DFT results

- Pd2Mg2Sr (space group I4/mmm, no. 139): r2SCAN meta-GGA average volume of strontium atoms by Bader partitioning 19.9 Å^3, average volume of magnesium atoms by Bader partitioning 7.7 Å^3, average volume of palladium atoms by Bader partitioning 37.6 Å^3
- AuMgLaP2 (space group P3m1, no. 156): HSE06 hybrid DFT theoretical VBM–CBM gap 0.84 eV
- Cr3W (space group Fm-3m, no. 225): r2SCAN meta-GGA m(W) -0.72 Bohr magnetons
- Cd2HfO4 (space group C2/m), +0.75% biaxial strain in the (001) plane: HSE06 hybrid DFT lowest zone-center optical phonon frequency (negative if imaginary) 66.95 cm⁻¹
- Ir2LaP (space group Cmcm, no. 63): r2SCAN meta-GGA optical absorption per unit volume of a small spherical particle in water between 400 and 700 nm 11 μm²/μm³, optical absorption per unit volume of a small spherical particle in water between 700 and 1350 nm 3.9 μm²/μm³
- BaPbF6 (space group R-3), electrons: r2SCAN + SOC Seebeck coefficient at 600 K and a carrier concentration of 1e+18 cm⁻³ -559 uV/K, Seebeck coefficient at 600 K and a carrier concentration of 1e+19 cm⁻³ -362 uV/K, Seebeck coefficient at 600 K and a carrier concentration of 1e+20 cm⁻³ -177 uV/K, Seebeck coefficient at 600 K and a carrier concentration of 1e+21 cm⁻³ -51 uV/K
- Cu3PdCa2Sb4 (space group P-4m2, no. 115): r2SCAN meta-GGA PDOS(EF) of calcium 3d orbitals per eV per atom of Ca 0.22, PDOS(EF) of palladium 4d orbitals per eV per atom of Pd 0.36, PDOS(EF) of copper 3d orbitals per eV per atom of Cu 0.12, PDOS(EF) of antimony 5s orbitals per eV per atom of Sb 0.031, PDOS(EF) of antimony 5p orbitals per eV per atom of Sb 0.46
- Zn5Pt2Ba (space group Immm, no. 71): r2SCAN meta-GGA nearest-neighbour bond length d(Pt–Zn) 2.43 Å, nearest-neighbour bond length d(Ba–Zn) 3.51 Å